Calculated properties

formula  space group  theory  static dielectric constant ε_0
YNbIr2Sb2  Pmn21  r2SCAN  23
Sc2SbAsO6  R3m  r2SCAN  11